DFT results

Within r2SCAN, Hf4TiN4 (I4/m, #87) is found to have a unit cell volume (18 atoms) of 222.4 Å³.

Ti2Nb2VN5 (I4mm) was studied in BLYP, where its unit cell volume (20 atoms) equals 208.9 Å³.

Within r2SCAN, Ti7MnFe16Si8 (R3m) is found to have a unit cell volume (hexagonal axes, Z = 3) of 1073 Å³.

Within CHGNet 0.3.0 (machine-learned potential), BeAu2 (I4/mmm) (remark: doubtful: it relaxed to a cell whose proportions differ from the given one's by over 8%) is found to have a unit cell volume (6 atoms) of 91.45 Å³.

Within r2SCAN, CaGe3Si4 (P-3m1, #164) is found to have a unit cell volume of 345.9 Å³ and a number of formula units Z of 2.

Within MACE-MPA-0 (machine-learned potential), Mo2Co3Ag2 (R3m, #160) is found to have a unit cell volume (hexagonal axes) of 302.1 Å³ and a number of atoms in the cell of 21.

IrPS (P213) was studied in r2SCAN, where its unit cell volume (Z = 4) equals 182.0 Å³.

Within LDA, Si4GeC3 (P-43m) is found to have a unit cell volume of 98.12 Å³ and a number of atoms in the cell of 8.